First-principles data

We ran DFT-r2SCAN on GeSiCSn (I212121) (+2% uniaxial strain along [010], other dimensions held) and found that its hole mass (harmonic mean over directions) is 0.467 m_e, its energy relative to the unstrained cell is 4.014 meV/atom and its uniaxial stress, positive in tension is 3.674 GPa.
When NaH₄WNS₄ (I4̄) is calculated with rVV10, the hole mass (harmonic mean over directions) is 1.238 m_e.